| Compound | Symmetry | Functional | Result |
|---|---|---|---|
| intermetallic Ta<sub>2</sub>Nb<sub>7</sub> | C2/m | DFT-r2SCAN | energy above hull 3 meV/atom; cohesive energy 6.77 eV/atom; states at Fermi level 1.34 per eV per atom; unenhanced Sommerfeld coefficient 28.35 mJ/(mol K²); density 10.36 g/cm³; formation energy with spin-orbit coupling -0.002 eV/atom |
| Hf2NbMn3 | Amm2 | DFT-r2SCAN | energy above hull 45 meV/atom; cohesive energy 4.91 eV/atom; states at Fermi level 0.87 per eV per atom; unenhanced Sommerfeld coefficient 12.24 mJ/(mol K²); density 10.08 g/cm³; formation energy with spin-orbit coupling -0.101 eV/atom |
| LiTiO(AsO<sub>4</sub>) | Pnma | DFT-r2SCAN | vibrational entropy (50 K) 7.2 J/(mol K); vibrational entropy (100 K) 31.2 J/(mol K); vibrational entropy (200 K) 89.6 J/(mol K); vibrational entropy (298 K) 140.8 J/(mol K); vibrational entropy (600 K) 256.0 J/(mol K); vibrational entropy (1000 K) 351.2 J/(mol K) |
| V<sub>2</sub>SnS<sub>4</sub>Se<sub>2</sub> | P3m1 | PBEsol+DMFT | electronic heat capacity coefficient γ 30.771 mJ/(mol K²) |